First-principles data

crystal & space group & functional & volume of the unit cell [Å³] & number of atoms in the cell \\
\hline
Ti$_{8}$Cr & I4/mmm & BEEF-vdW & 297.9 & 18 \\